DFT results

With r2SCAN, we obtain for rhombohedral Cu3VSeS3 in R3m a NLO coefficient d_powder of 6.10 pm/V, a maximum second-order NLO coefficient d for co-polarized fundamental and SH waves of 8.56 pm/V and a Miller's delta of 0.027 pm/V.
With r2SCAN, we obtain for RbCa(CO3)F in P-62m a NLO coefficient d_powder of 0.82 pm/V, a maximum second-order NLO coefficient d for co-polarized fundamental and SH waves of 1.18 pm/V and a Miller's delta of 0.339 pm/V.